First-principles data

Q: What does r²SCAN give for Ir3Zn2Si in Cmmm?
A: The formation energy from the elements is -0.46 eV/atom.

Q: What does HSE06 with r2SCAN's spin-orbit shift give for 1L-Mo0.5W0.5Te2/1L-HfNBr?
A: The computed bandgap of the bottom layer is 2.97 eV and the computed bandgap of the top layer is 1.29 eV.